At the PET-OMat-S (machine-learned potential) level, the platinum sulfide PtS [P42/mmc, #131] shows a unit cell volume (Z = 2) of 76.08 Å³.
At the r²SCAN level, the molybdenum titanium nitride MoTiN2 [P-6m2, #187] shows a unit cell volume (4 atoms) of 38.83 Å³.
At the rigid-ion Morse (force field) level, the barium calcium oxide Ba7CaO8 [P-6m2, #187] shows a cell volume of 319.1 Å³ and a number of formula units Z of 1.
According to GGA-PBE, the niobium phosphide NbP [I41md, #109] has a unit cell volume (Z = 4) of 127.8 Å³ and a volume per atom of 15.97 Å³.
According to GGA-PBEsol, Cs4Ag2AsBi [Amm2, #38] has a volume of the unit cell (Z = 2) of 621.4 Å³.
At the r²SCAN level, antiperovskite BiMg3N shows a volume of the unit cell (5 atoms) of 84.95 Å³.
According to GGA-PBEsol, HgZn3Mg6S2Te8 [Cm, #8] has a volume of the conventional unit cell of 1186 Å³ and a number of formula units Z of 2.
At the r²SCAN level, V10Cr intermetallic [C2/m, #12] shows a cell volume of 287.2 Å³, a number of atoms in the cell of 22 and a volume per atom of 13.06 Å³.